At the RPBE level, a double perovskite Sr2LuIrO6(001) slab shows an adsorption energy of CO calculated with the RPBE functional of -2.057 eV.